First-principles data

(011) Ba3Si2B6O16 surface (space group P-1, no. 2), O-terminated, with BO2 beneath by r2SCAN meta-GGA => energy of occupied surface states above the valence band maximum 0.33 eV, bulk CBM minus lowest unoccupied surface-state energy 0.27 eV, directionally averaged tensile surface stress 0.5 N/m
(010) CrMgCa2N4 surface (space group Pmn2_1, no. 31), Ca2N2-terminated, with MgCr beneath by r2SCAN meta-GGA => energy of occupied surface states above the valence band maximum 0.18 eV, directionally averaged tensile surface stress 0.4 N/m
Mg2Cd3TeS4 (space group I-4m2), (001) surface, ending in half a plane of Te over Cd by r2SCAN+rVV10 => energy of occupied surface states above the valence band maximum 0.49 eV, directionally averaged tensile surface stress 1.2 N/m
(010) double perovskite bismuth nickel manganese oxide surface (space group P2_1/c, no. 14), O-terminated, with O and Bi beneath by r2SCAN+U => energy of occupied surface states above the valence band maximum 0.12 eV, bulk CBM minus lowest unoccupied surface-state energy 0.69 eV, directionally averaged tensile surface stress 1.6 N/m
(100) MoTa2O6 surface (space group C2/m, no. 12), Mo-terminated, with O beneath by r2SCAN meta-GGA => energy of occupied surface states above the valence band maximum 0.13 eV, directionally averaged tensile surface stress -3.6 N/m
(210) cubic aluminum trifluoride surface, terminated by a half-occupied layer of AlF2, with F beneath by r2SCAN meta-GGA => energy of occupied surface states above the valence band maximum 1.98 eV, bulk CBM minus lowest unoccupied surface-state energy 0.18 eV, directionally averaged tensile surface stress 2.1 N/m
(001) high-temperature barium metasilicate surface, O-terminated, with Ba beneath by r2SCAN meta-GGA => energy of occupied surface states above the valence band maximum 0.35 eV, directionally averaged tensile surface stress 0.9 N/m
SrP2O6 (strontium metaphosphate) (space group P2_1/c, no. 14), (011) face, O-terminated, with PO2 beneath by r2SCAN meta-GGA => energy of occupied surface states above the valence band maximum 1.31 eV, bulk CBM minus lowest unoccupied surface-state energy 0.38 eV, directionally averaged tensile surface stress 0.5 N/m